Computed values

* MnNbS<sub>8</sub>Ta<sub>2</sub> in Pmm2: r2SCAN+rVV10 unit cell volume 229.4 Å³, number of formula units Z 1, volume per atom 19.12 Å³
* F<sub>2</sub>O<sub>2</sub>Te in R-3c: r2SCAN meta-GGA unit cell volume (hexagonal axes) 1097 Å³, number of formula units Z 18
* InLuPt in P-62m: r2SCAN meta-GGA unit cell volume (Z = 3) 186.8 Å³
* TiSe2 in P63/mmc: GFN1-xTB (tight binding) (remark: doubtful: it relaxed to a cell whose proportions differ from the given one's by over 8%) unit cell volume (6 atoms) 116.3 Å³, volume per atom 19.38 Å³
* BeGe<sub>2</sub>N<sub>4</sub>Zn in Ama2: HSE06 hybrid DFT unit cell volume (Z = 4) 329.2 Å³
* BaKN in F-43m: r2SCAN meta-GGA unit cell volume 292.9 Å³, number of formula units Z 4
* NbSc<sub>2</sub>Si<sub>2</sub> in P4/mbm: DFT-LDA unit cell volume (Z = 2) 170.2 Å³
* Nb3Co4Ag in P3m1: DFT (PBEsol) unit cell volume (8 atoms) 111.8 Å³
* Ca2GaAlO5 in Ima2: r2SCAN meta-GGA unit cell volume 415.4 Å³, number of atoms in the cell 36
* MoWRh6Al4 in I4/mmm: DFT (PBEsol) unit cell volume (24 atoms) 324.3 Å³
* GaIn<sub>4</sub>N<sub>6</sub>Sc in P3m1: DFT-LDA unit cell volume 170.7 Å³, number of formula units Z 1
* Co<sub>5</sub>P<sub>2</sub>Y<sub>2</sub> in P4/mmm: PET-OMat-S (machine-learned potential) unit cell volume (Z = 1) 127.4 Å³
* AgAuGa<sub>6</sub>Ti<sub>8</sub> in I4/mmm: MACE-MPA-0 (machine-learned potential) unit cell volume (Z = 2) 514.6 Å³, volume per atom 16.08 Å³
* CdGe<sub>2</sub>Sb<sub>4</sub>Zn in I-4: r2SCAN meta-GGA unit cell volume (16 atoms) 480.2 Å³
* SrSO<sub>4</sub>·2H<sub>2</sub>O in C2/c: r2SCAN+rVV10 unit cell volume (48 atoms) 528.0 Å³
* LiSrAs in Pnma: DFT (PBEsol) unit cell volume (12 atoms) 271.0 Å³, volume per atom 22.58 Å³
* AlLiNi<sub>3</sub>O<sub>5</sub> in C2/m: r2SCAN+U unit cell volume (Z = 4) 348.0 Å³, volume per atom 8.700 Å³
* K<sub>3</sub>ORb<sub>3</sub>Te<sub>2</sub> in Fmm2: DFT (PBEsol) unit cell volume 1249 Å³, number of formula units Z 4
* Fe<sub>2</sub>Li<sub>2</sub>O<sub>11</sub>Si<sub>4</sub> in P-1: r2SCAN+U unit cell volume (Z = 2) 419.5 Å³
* La<sub>3</sub>Th in P4/mmm: r2SCAN meta-GGA unit cell volume (4 atoms) 142.4 Å³
* GeN<sub>8</sub>Sn<sub>5</sub> in Pm: PET-OMAD-S (machine-learned potential) unit cell volume (14 atoms) 217.6 Å³
* low-cristobalite AlO<sub>4</sub>P: r2SCAN meta-GGA unit cell volume (24 atoms) 353.0 Å³
* BO<sub>4</sub>Rb<sub>3</sub> in P2<sub>1</sub>/c: HSE06 hybrid DFT unit cell volume 620.2 Å³, number of atoms in the cell 32
* AsB<sub>2</sub>Ga<sub>4</sub>N<sub>4</sub>P in Cm: DFT (PBEsol) unit cell volume 283.5 Å³, number of formula units Z 2